Simulation summary

Task: estimate the vdW-DF2 result for WVGe4 (space group #12).
Answer: unit cell volume (Z = 2) 202.3 Å³

Task: estimate the HSE06 result for Sn2Y (space group #70).
Answer: unit cell volume 682.5 Å³, number of atoms in the cell 24 and volume per atom 28.44 Å³

Task: estimate the r2SCAN result for Ni3Cr2B6 (space group #38).
Answer: unit cell volume (Z = 2) 172.9 Å³ and volume per atom 7.860 Å³

Task: estimate the PET-OMAD-S+D3(BJ) (machine-learned potential) result for Mg2Cu4SiGeS8 (space group #38).
Answer: unit cell volume 575.7 Å³, number of formula units Z 2 and volume per atom 17.99 Å³

Task: estimate the MACE-MPA-0 (machine-learned potential) result for In3Se2 (space group #12).
Answer: unit cell volume (Z = 2) 280.6 Å³

Q: What does HSE06 give for La6Pb3O2 (space group I4/mmm)?
A: The unit cell volume is 649.7 Å³ and the number of atoms in the cell is 22.

Task: estimate the PBEsol result for ZnGaInO4 (space group #160).
Answer: unit cell volume (hexagonal axes) 244.7 Å³ and number of formula units Z 3

Task: estimate the r2SCAN result for K3V(O2)4 (space group I-42m).
Answer: unit cell volume (24 atoms) 341.0 Å³ and volume per atom 14.21 Å³

Task: estimate the SevenNet-0 (machine-learned potential) result for Rh2Ru2WNb (space group #44).
Answer: unit cell volume (12 atoms) 184.0 Å³

Q: What does r²SCAN+rVV10 give for C14H15BrN2O2 (space group C2)?
A: The unit cell volume is 1308 Å³ and the number of formula units Z is 4.

Q: What does HSE03 give for CdPd3 (space group #194)?
A: The unit cell volume (8 atoms) is 128.5 Å³.

Task: estimate the r2SCAN result for EuC2 (space group #139).
Answer: unit cell volume (Z = 2) 100.4 Å³ and volume per atom 16.73 Å³

Q: What does r2SCAN give for spinel Sn3N4 (space group #227)?
A: The unit cell volume is 739.2 Å³, the number of formula units Z is 8 and the volume per atom is 13.20 Å³.

Q: What does PBE give for zinc-blende InSb?
A: The unit cell volume is 292.9 Å³, the number of formula units Z is 4 and the volume per atom is 36.61 Å³.

Task: estimate the r2SCAN result for Rh2BaSbAs (space group #107).
Answer: unit cell volume (10 atoms) 232.1 Å³

Task: estimate the r2SCAN result for InRb2At6O18 (space group #148).
Answer: unit cell volume (hexagonal axes, Z = 3) 1277 Å³